Calculated properties

HSE06 gives NbSCl [R3m] a theoretical Eg^dir of 1.63 eV.